GeMg₂Se₄ (space group I4̄); HSEsol; cell volume V (Z = 2): 356.7 Å³
iron monophosphide (space group I4/mmm); PET-OMat-S (machine-learned potential); cell volume: 48.82 Å³; number of atoms in the cell: 4; volume per atom: 12.21 Å³